DFT results

Task: estimate the r2SCAN result for In3SnO6 (R3).
Answer: magnetic moment 0.00 μB/formula unit

Q: What does r2SCAN give for AgTaO3 (R-3c, #167)?
A: The net magnetic moment is 0.00 μB/formula unit.